Task: estimate the PBEsol result for CaMnZn [P4/nmm, no. 129].
Answer: cell volume (Z = 2) 122.3 Å³

Q: What does r2SCAN+rVV10 give for Tl2NiMn2O6 [R-3, no. 148]?
A: The cell volume (hexagonal axes) is 481.1 Å³, the number of atoms in the cell is 33 and the volume per atom is 14.58 Å³.

Q: What does PBE give for CeNiSn [Pnma, no. 62]?
A: The cell volume is 258.0 Å³ and the number of formula units Z is 4.

Task: estimate the r2SCAN+U result for ZnMoO3 [R-3c, no. 167].
Answer: cell volume (hexagonal axes, Z = 6) 334.5 Å³

Task: estimate the PBE result for Zr3SiGe2N8 [C2, no. 5].
Answer: cell volume 358.1 Å³ and number of formula units Z 2

Q: What does MACE-MPA-0 (machine-learned potential) give for Fe5Co2 [C2/m]?
A: The cell volume (Z = 2) is 164.6 Å³ and the volume per atom is 11.76 Å³.

Task: estimate the PBEsol result for zinc-blende lead(II) sulfide.
Answer: cell volume 279.2 Å³ and number of formula units Z 4

Task: estimate the r2SCAN result for LaOsSn [C2/m, no. 12].
Answer: cell volume (12 atoms) 295.8 Å³

Task: estimate the vdW-DF-cx result for indium monotelluride [C2/m, no. 12].
Answer: cell volume (8 atoms) 249.5 Å³ and volume per atom 31.19 Å³

Task: estimate the PBEsol result for ordered NiS0.5Se0.5 [Cmmm, no. 65].
Answer: cell volume (16 atoms) 268.2 Å³

Q: What does LDA give for B3P2Sb [P3m1]?
A: The cell volume is 160.9 Å³ and the number of atoms in the cell is 12.

Q: What does r2SCAN give for GeSi [P21, no. 4]?
A: The cell volume is 683.5 Å³ and the number of formula units Z is 16.